First-principles data

When tetragonal NiCo2FeN (space group P4/mmm) is calculated with r²SCAN, the unsigned quadrupole coupling constant (QCC) of N is 0.226 MHz and the highest N NQR frequency is 0.169 MHz.
We ran r²SCAN on tetragonal Sn4RuMg (space group I4/mcm) and found that its unsigned quadrupole coupling constant (QCC) of Ru is 8.02 MHz, its highest Ru NQR frequency is 2.41 MHz, its Vzz at the Sn nucleus is -8.94 ×10²¹ V/m² and its ηQ(Sn) is 0.70.
We ran r²SCAN on monoclinic AlNi2Sc4Ge4 (space group C2/m) and found that its unsigned quadrupole coupling constant (QCC) of Al is 2.42 MHz and its highest Al NQR frequency is 0.672 MHz.
We ran r²SCAN on tetragonal PdNb2Ta2 (space group I4/mmm) and found that its unsigned quadrupole coupling constant (QCC) of Nb is 22.6 MHz, its highest Nb NQR frequency is 3.77 MHz, its Vzz at the Pd nucleus is -6.93 ×10²¹ V/m², its ηQ(Pd) is 0.00, its unsigned quadrupole coupling constant (QCC) of Pd is 111 MHz and its highest Pd NQR frequency is 33.2 MHz.
We ran r²SCAN on tetragonal Al4CoGd2Ge2 (space group I4/mmm) and found that its unsigned quadrupole coupling constant (QCC) of Co is 19.3 MHz, its highest Co NQR frequency is 4.14 MHz, its Vzz at the Al nucleus is 3.94 ×10²¹ V/m², its ηQ(Al) is 0.83, its unsigned quadrupole coupling constant (QCC) of Al is 14.0 MHz and its highest Al NQR frequency is 3.80 MHz.
When monoclinic TiInRbF6 (space group Cm) is calculated with r2SCAN+U, the unsigned quadrupole coupling constant (QCC) of In is 118 MHz, the highest In NQR frequency is 19.7 MHz, the Vzz at the Ti nucleus is 0.87 ×10²¹ V/m², the ηQ(Ti) is 0.97, the unsigned quadrupole coupling constant (QCC) of Ti is 5.21 MHz and the highest Ti NQR frequency is 1.00 MHz.
When monoclinic Ni2MgCa2 (space group C2/c) is calculated with r²SCAN, the unsigned quadrupole coupling constant (QCC) of Mg is 6.81 MHz, the highest Mg NQR frequency is 1.94 MHz, the Vzz at the Ni nucleus is 0.82 ×10²¹ V/m², the ηQ(Ni) is 0.34, the unsigned quadrupole coupling constant (QCC) of Ni is 3.23 MHz and the highest Ni NQR frequency is 1.64 MHz.
When monoclinic C6H6BrNO (space group P21/c) is calculated with r2SCAN+rVV10, the unsigned quadrupole coupling constant (QCC) of N is 1.63 MHz, the highest N NQR frequency is 1.32 MHz, the Vzz at the Br nucleus is 77.3 ×10²¹ V/m², the ηQ(Br) is 0.10, the unsigned quadrupole coupling constant (QCC) of Br is 577 MHz and the highest Br NQR frequency is 289 MHz.